r2SCAN gives the Si0.5Ge0.5/Si(111) heterojunction with Pb on an interfacial Ge or Si site (1.95×10¹⁴ per cm²) (remark: the alloy is an ordered stand-in) an energy relative to the main interface site (in place of Si, in the interior of Si) of 0.05 eV, an energy relative to the main interface site (in place of Si, in the sixth atomic layer of Si) of 0.05 eV, an energy relative to the main interface site (in place of Si, in the third atomic layer of Si) of 0.04 eV, an energy relative to the main interface site (in place of Si, in the first atomic layer of Si) of 0.00 eV, an energy relative to the main interface site (in place of Si, in the interior of Si0.5Ge0.5) of 0.08 eV and an energy relative to the main interface site (in place of Ge, in the interior of Si0.5Ge0.5) of 0.07 eV. r2SCAN gives C in place of Si at the interface of IrSi(001) on Si(111) (1.3×10¹⁴ per cm²) (remark: another sort of site lies lower; the contact is strongly strained; an idealized interface; this method failed its lab check) an energy relative to the main interface site (in place of Si, in the interior of Si) of 0.59 eV, an energy relative to the main interface site (in place of Si, in the sixth atomic layer of Si) of 0.55 eV, an energy relative to the main interface site (in place of Si, in the third atomic layer of Si) of 0.35 eV, an energy relative to the main interface site (in place of Si, in the second atomic layer of Si) of 0.22 eV, an energy relative to the main interface site (in place of Si, in the first atomic layer of Si) of 0.00 eV and an energy relative to the main interface site (in place of Ir, in the interior of IrSi) of 0.91 eV. r2SCAN predicts that Ga substituting for Si at the PtSi(110)/Si(111) interface (1.3×10¹⁴ per cm²) (remark: an idealized interface; this method failed its lab check) has an energy relative to the main interface site (in place of Si, in the interior of PtSi) of 0.14 eV. HSE06 predicts that Pt(311)/GaN(10-10) interface with Te on the N site (2.02×10¹⁴ per cm²) (remark: a lone dopant may differ; an idealized interface; the same calculation in r2SCAN failed its lab check on Si and Ge) has an energy relative to the main interface site (in place of N, in the interior of GaN) of 5.70 eV, an energy relative to the main interface site (in place of N, in the third atomic layer of GaN) of 3.06 eV and an energy relative to the main interface site (in place of N, in the interface) of 0.00 eV. r2SCAN predicts that an interstitial fluorine impurity at the film-substrate interface of GaP on Si(001) (1.69×10¹⁴ per cm²) has an energy relative to the main interface site (as an interstitial, in the interior of Si) of 0.46 eV, an energy relative to the main interface site (as an interstitial, in the interface) of 0.00 eV and an energy relative to the main interface site (as an interstitial, in the interior of GaP) of 0.53 eV.